First-principles data

Compound	Symmetry	Method	Result
SrTlB2O6	R-3	MACE-MPA-0 (machine-learned potential)	cell volume V (hexagonal axes, Z = 3) 407.2 Å³; volume per atom 13.57 Å³
FeCuSiO4	I-4, No. 82	r²SCAN+U	conventional cell volume 172.1 Å³; number of atoms in the cell 14
A15 Zr3Au	Pm-3n	EAM (force field)	cell volume V 183.9 Å³; number of formula units Z 2
MoSTe	R-3m, No. 166	rev-vdW-DF2	cell volume (hexagonal axes) 374.7 Å³; number of formula units Z 6
Al2ZnY3	P-3m1, No. 164	r²SCAN	volume of the unit cell (Z = 2) 278.9 Å³; volume per atom 23.24 Å³
VNp3Rb3S8	R-3m, No. 166	r²SCAN+rVV10	cell volume (hexagonal axes, 45 atoms) 1263 Å³
ZnK3Br5	I4/mcm, No. 140	r²SCAN+rVV10	cell volume V (36 atoms) 1116 Å³; volume per atom 31.00 Å³
LiBaP	P63/mmc	HSE06	cell volume (Z = 2) 152.4 Å³